Calculated properties

LiBe2AlO4 (P3m1); DFT-HSE06; calculated smallest valence-to-conduction band separation at the same k-point: 8.89 eV
ZrB (R-3m); r2SCAN+D4; atomic volume: 14 Å3/atom
YCa₄Te₅ (I4/mmm, no. 139); r2SCAN+rVV10 (remark: metallic, and in good metals electrons carry most of the heat); ratio of bulk to shear moduli (K/G): 1.58; P-wave velocity V_P: 4.25 km s⁻¹; shear-wave speed c_s: 2.49 km s⁻¹; Debye-averaged speed of sound: 2.76 km s⁻¹; T_Debye: 261 K; minimum lattice thermal conductivity κ_min: 0.52 W/m·K
GaFeLu₂C (P4/mmm, no. 123); DFT-PBEsol; lowest optical-branch frequency at the BZ center (negative for an imaginary mode): 45.80 1/cm
RhAsSe (P213), at 5 GPa; DFT-PBEsol; ε(0): 25
Cu₂LuLaO₂Te₂ (P4mm, no. 99); MACE-MPA-0+D3(BJ) (machine-learned potential); compression modulus: 65 GPa
RuNbAs (Pnma, no. 62); DFT-r2SCAN; real relative permittivity (n² − k²) at 633 nm: 8.4; ε″(633 nm): 29
Ge3Te4 (Fd-3m); r2SCAN+rVV10; net magnetization: 0.0 Bohr magnetons per atom
NO3Br (P212121); r2SCAN+rVV10 shifted to the HSE06 gap; static index of refraction (electronic only): 1.89; electronic part of the relative permittivity (ε_el): 3.58; refractive index n (λ = 589 nm): 1.95; zero-frequency electronic birefringence Δn(0): 0.637; birefringence Δn at 589 nm: 0.720; V_d: 20
Ac₄N₂Se₃ (C2/m, no. 12); DFT-HSE06 (remark: doubtful: it relaxed to a cell whose proportions differ from the given one's by over 8%); lowest optical-branch frequency at the BZ center (negative for an imaginary mode): 57.44 1/cm
NpLi₂Cs₃Br₉ (P3̄m1, no. 164); r2SCAN+rVV10; absolute value of the spin moment μ_S at the Np site (SOC included): 2.81 μB
PdCo₃Sb₁₂ (R3̄, no. 148); DFT-r2SCAN; per-atom electron population of the occupied Sb(5p) states: 3.3; occupied Sb 5p band center relative to the Fermi level: -3.62 eV
Sc4Ni3Au (R-3m); DFT-r2SCAN; compression modulus: 114 GPa
CoY₂F₈ (C2/m, no. 12), (111) slab, terminated by 2 F over F; r2SCAN+U; m_loc of the uppermost Co sites: 2.60 μB
MnPd6Zn3 (P21/m); DFT-r2SCAN; Fermi-level density of states: 0.26 per eV per atom
willemite-II Si₃N₄; DFT-r2SCAN; G: 165 GPa; modulus of elasticity: 412 GPa [measured: Si3N4 (phase not stated): shear modulus 120 GPa (cutting-tool ceramic), Young's modulus 310 GPa (bulk ball)]
Ca2Pt2Bi3 (C2/m); r2SCAN+rVV10; G: 17.9 GPa; modulus of elasticity: 49.6 GPa; Poisson's ratio σ: 0.38; mass per unit volume: 10.3 g/cm^3; bulk modulus B: 71.1 GPa; universal anisotropy: 0.68
C12H9Cl5FeN3P3 (P21/m); r2SCAN+rVV10; mean net atomic charge of Fe from Bader analysis: 0.84 e; mean net atomic charge of C from Bader analysis: -0.19 e; mean net atomic charge of P from Bader analysis: 3.36 e; mean net atomic charge of N from Bader analysis: -2.13 e; mean net atomic charge of Cl from Bader analysis: -0.62 e
CaAs (P-62m); DFT-HSE06; calculated VBM–CBM gap: 0.4 eV
HgCr₂P₄O₁₄ (P1̄, no. 2); r2SCAN+U; hole effective mass along the a axis: 2.1 m_0
Ga₂AuPd₃ (Ibam, no. 72); DFT-r2SCAN; real relative permittivity (n² − k²) at 633 nm: -7.8; ε″(633 nm): 22
BaCaLa2Ni (P4/mmm); DFT-r2SCAN; formation energy per atom: 0.0 eV per atom
CaBaSbBr (R3̄m, no. 166); DFT-r2SCAN; lowest optical-branch frequency at the BZ center (negative for an imaginary mode): 44.01 1/cm; average lattice thermal conductivity at 300 K: 1.404 W/m·K; κ_L (⊥ c, 300 K): 1.400 W/m·K; lattice thermal conductivity κ_L along c at 300 K: 1.413 W/m·K; Tr(κ_L)/3 at 300 K with zero isotopic mass variance: 1.409 W/m·K
BaCdNiF6 (P-31c); r2SCAN+U; energy separation to the next valence band of the same spin: 0.00 eV; magnitude of the VBM offset between spin channels: 0.11 eV